Ca2RhHfO6 (space group P2_1/c, no. 14); r2SCAN; μ_Rh 0.52 μ_B
YSc2Ga2 (space group P4/mbm, no. 127); r2SCAN; magnetization M 0.03 μB per atom
a-O-In-Ga-Zn (14.3 at.% In, 14.3 at.% Ga and 14.3 at.% Zn, balance O), Se-on-Ga substitution, mean over sites; HSE06 (remark: this method failed its lab check; a learned potential made the glass); effective U for charge state +2 -0.93 eV; effective U for charge state +1 2.83 eV
Sr3Ir2Ge3 (space group Cmcm, no. 63); r2SCAN; imaginary dielectric function ε2 (interband only) at 3 eV 8.0; imaginary dielectric function ε2 (interband only) at 5 eV 6.5